B3 AlP, +1% (001) biaxial strain / PBE0 / calculated smallest valence-to-conduction band gap at the same k-point 4.775 eV; vs measured: unstrained AlP (zincblende, F-43m): smallest direct gap = 3.63 eV (4 K, optical)